First-principles data

Calculations on ordered BaSn0.5Ge0.5 (Amm2, #38) (+2.25% biaxial strain in the (001) plane) with PBEsol yield a lowest optical phonon at the zone centre (negative if imaginary) of 61.48 cm⁻¹.
With r²SCAN, we obtain for CrFe3As4 (Pm, #6) a log moment slope with log volume of 1.67 and a hydrostatic bulk modulus of 71.8 GPa.
With r2SCAN+rVV10, we obtain for Sc5MgSb6 (C2/m, #12) a unscreened plasma energy of free electrons of 2.77 eV, a lowest plasmon of 15.44 eV, a sunlight absorbed by an opaque piece of 55 %, a daylight through a 10 nm film of 30 %, a width of hyperbolic range of 0.00 eV and a mean interband ε2 from 800 to 2500 nm of 16.
Calculations on substitutional tin on the antimony site (SnSb) in CuPdSbS3 (P2_12_12_1, #19) with r2SCAN with HSE06 band edges (remark: further charges may be stable) yield a unpaired electrons (charge 0) of 1 and a unpaired electrons (charge -1) of 0.00.
With r2SCAN+U shifted to the HSE06 gap, we obtain for Ca2HfWO6 (P21/c) a refractive index at long wavelengths of 2.19, an electronic permittivity of 4.78, a refractive index at 589 nm of 2.11, a birefringence at long wavelengths of 0.041, a birefringence at 589 nm of 0.109 and an onset of direct absorption at 1 per μm of 1.70 eV.
Calculations on MnTi2S6 (C2/m) with HSE06 yield a calculated band gap of 0.63 eV.
With r2SCAN+rVV10, we obtain for C10H10Br2CdN2 (Pnnm, #58) a mean Bader basin volume (N) of 14.1 Å³, a mean Bader basin volume (H) of 6.2 Å³, a mean Bader basin volume (Cd) of 16.1 Å³, a mean Bader basin volume (C) of 11.5 Å³ and a mean Bader basin volume (Br) of 37.6 Å³.
Calculations on a neutral aluminum vacancy (VAl) in WAl4 (Cm, #8) (site 4b at 0.47 0.25 0.92, Al-rich) with r²SCAN yield a unrelaxed formation energy of 2.32 eV and a change of net moment of 0.0 μB.
With r2SCAN+U, we obtain for K3Sc3MoO8 (C2/m) an energy above hull of 29 meV/atom and a density of 3.66 g/cm³.
Calculations on Hf–Ti–Sc–O glass (12.3 at.% Hf, 12 at.% Ti, 10.9 at.% Sc and 64.9 at.% O) with r2SCAN+rVV10 (remark: a learned potential made the glass) yield an electronic dielectric constant of 4.72 and a static dielectric constant of 23.7.
With r²SCAN, we obtain for CaCu3Si2 (C2/m, #12) an absorption of a small sphere in water (400 to 700 nm) of 25 μm²/μm³ and an absorption of a small sphere in water (700 to 1350 nm) of 5.3 μm²/μm³.
With r2SCAN+rVV10 with HSE06 band edges, we obtain for BaGeSiS4 (P2_1/m, #11) a n type limit below conduction band of 1.23 eV.
With r²SCAN, we obtain for Ba2CuPd3Zn4 (C222, #21) a volume of 20.9 Å³/atom.
Calculations on In_i migration in SnO (P4/nmm, #129) (tetragonal, q=+1) with r²SCAN yield a migration barrier (within the (0 0 1) plane) of 0.51 eV and a upper bound on the migration barrier (in all three dimensions) of 1.37 eV.
Calculations on LiSrTmCl6 (P-31c, #163) with r2SCAN+rVV10 yield a field gradient Vzz (Li) of -0.014 ×10²¹ V/m², a field gradient's asymmetry (Li) of 0.00, a quadrupole coupling size (Li) of 0.014 MHz, a highest NQR line (Li) of 0.007 MHz, a field gradient Vzz (Sr) of -0.45 ×10²¹ V/m² and a field gradient's asymmetry (Sr) of 0.00.
With r²SCAN, we obtain for Ba3Ag2Zn4 (C2/m, #12) an elastic constant (C46) of -0.5 GPa.
Calculations on ordered In0.75Ga0.25Se0.75S0.25 (Cm, #8) with HSE06+D3(BJ) yield an electron effective mass of 0.14 m_e.
Calculations on C9H15BN8 (P-1, #2) with r2SCAN+rVV10 yield a nearest neighbours (C–H) of 1.08 Å, a nearest neighbours (H–B) of 1.21 Å and a nearest neighbours (C–N) of 1.32 Å.
Calculations on Ni12Al3Si (P4/mmm, #123) with r²SCAN yield an electrons per atom (filled shells, Ni 3d) of 8.9, a band centre from the Fermi level (filled shells, Ni 3d) of -2.11 eV, an electrons per atom (filled shells, Al 3p) of 2.4, a band centre from the Fermi level (filled shells, Al 3p) of -4.38 eV, an electrons per atom (filled shells, Si 3p) of 3.0 and a band centre from the Fermi level (filled shells, Si 3p) of -5.12 eV.
With r²SCAN, we obtain for CdPdPt2O6 (Cmmm, #65) a nearest neighbours (Pd–O) of 2.00 Å, a nearest neighbours (Pt–O) of 2.01 Å and a nearest neighbours (Cd–O) of 2.30 Å.
Calculations on Ag3(O2)F2 (C2/m) with HSE06 yield a calculated band gap of 0.58 eV.
Calculations on LaY3Se4 (Pm-3m) with r2SCAN+rVV10 yield a colour CIELAB (L*) of 74, a colour CIELAB (a*) of 8, a colour CIELAB (b*) of 38 and a colour CIELAB (C*) of 39.
Calculations on RhIr2Sn4 (C2/m, #12) with r²SCAN yield a states at the Fermi level of 0.38 per eV per atom.
Calculations on holes in SiO2 (Ibam, #72) with HSE06 with spin–orbit coupling yield a Seebeck coefficient at 300 K (doping 1e+18 per cm³) of 776 μV/K, a Seebeck coefficient at 300 K (doping 1e+19 per cm³) of 578 μV/K, a Seebeck coefficient at 300 K (doping 1e+20 per cm³) of 380 μV/K and a Seebeck coefficient at 300 K (doping 1e+21 per cm³) of 183 μV/K.
Calculations on a (0001) film of Ta5Mo2 (about 13 Å thick ({111} on the underlying cubic axes), with Nb for the outermost Ta) with MS0 yield a work function of 3.49 eV.
Calculations on FeNi6Cu (P-6m2, #187) with r²SCAN yield a colour CIELAB (L*) of 86, a colour CIELAB (a*) of 0.00, a colour CIELAB (b*) of 2 and a colour CIELAB (C*) of 2.
With HSE06 with spin–orbit coupling, we obtain for negative charge carriers (e⁻) in AgCuS (Cmcm, #63) a Seebeck coefficient at 600 K (doping 1e+18 per cm³) of -595 μV/K, a Seebeck coefficient at 600 K (doping 1e+19 per cm³) of -400 μV/K, a Seebeck coefficient at 600 K (doping 1e+20 per cm³) of -230 μV/K and a Seebeck coefficient at 600 K (doping 1e+21 per cm³) of -94 μV/K.
Calculations on Y2Zn2Sn (P4/mbm, #127) with r²SCAN yield a volume of 22.5 Å³/atom.
With PBEsol, we obtain for W2TaB2 (P4/mbm, #127) a lowest optical phonon at the zone centre (negative if imaginary) of 97.32 cm⁻¹, a resistivity from phonons at 300 K (in the basal plane) of 27.15 μΩ cm, a resistivity from phonons at 300 K (along c) of 43.57 μΩ cm, an electron-phonon coupling constant λ of 0.867 and an electrons' mean free path at 300 K of 3.681 nm.
With r²SCAN, we obtain for YBiO4 (C2/c, #15) (at 300 K) a lattice thermal conductivity (a) of 4.9 W/(m K), a lattice thermal conductivity (b) of 3.2 W/(m K) and a lattice thermal conductivity (c) of 4.5 W/(m K).
With r2SCAN+rVV10, we obtain for LuPS4 (P2_1/c, #14) a bulk over shear modulus of 1.80, a longitudinal sound speed of 3.31 km/s, a transverse sound speed of 1.87 km/s, a mean sound speed of 2.08 km/s, a Debye temperature of 218 K and a minimum lattice thermal conductivity of 0.49 W/(m K).
With HSE06+D3(BJ), we obtain for ordered MgVI0.5Br3.5 (Cm, #8) (remark: not the ground state) a volume of 25.9 Å³/atom.